Computed values

formula, symmetry, system, method, result
HfMnCo4, No. 216, -, "phonons alone in PBEsol, with the spins held in order, at 300 K", phonon-limited electrical resistivity at room temperature 27.53 μΩ cm; phonon-limited electron MFP at room temperature 8.5 nm
Zr4CN3, No. 156, spin-orbit: if heavy, "phonons alone in r²SCAN, at 300 K", "phonon-limited electrical resistivity at room temperature 43.27 μΩ cm; electron mean free path λ at room temperature (r2SCAN, with any SOC correction) 4.2 nm"